First-principles data

trigonal CaMg2As2 (P-3m1, No. 164) | DFT (LDA) | calculated band gap: 1.3 eV
monoclinic Fe3VO4(OH)4 (Cm, No. 8) | r2SCAN+U | calculated band gap: 1.3 eV
beta-CoAl, (111) biaxial strain, ε = +2.25% | DFT-r2SCAN | calculated band gap: 0.0 eV [observed: unstrained CoAl (Pm-3m): band gap 0 eV (metallic, no gap)]
rhombohedral Cs3Sc2Cl9 (R-3c, No. 167) | DFT-HSE06 | calculated band gap: 5.4 eV
NaCuHfSeS2 (Cmcm) | DFT-HSE06 | calculated band gap: 1.2 eV
triclinic RbMn2AlO6 (P1, No. 1) | DFT-HSE06 | calculated band gap: 4.2 eV
monoclinic P4S3Cl2 (P2_1/m, No. 11) | r2SCAN+D4 | calculated band gap: 2.8 eV
trigonal BNTe3 (P321, No. 150) | DFT-r2SCAN | calculated band gap: 0.4 eV
Zn2HfSnO6 (R3), -0.5% uniaxial strain along [11-20] | DFT-PBEsol | calculated band gap: 2.6 eV
cubic Na7LiSe4 (P-43m, No. 215) | DFT-PBEsol | calculated band gap: 2.1 eV
Li3Mn4Fe2Al3 (P-3m1) | DFT-r2SCAN | calculated band gap: 0.0 eV
MoV3O8 (Cm), at 3 GPa | vdW-DF-C09 | calculated band gap: 0.0 eV